| crystal | symmetry | method | hole mobility μ$_{h}$ (full matrix elements) [cm² V⁻¹ s⁻¹] |
|---|---|---|---|
| defect chalcopyrite cadmium gallium selenide | I$\bar{4}$ | full matrix elements in PBEsol, on HSE06's bands | 47 |
| tetragonal silicon disulfide | P4$_{2}$/nmc | full matrix elements in PBEsol, on HSE06's bands | 16 |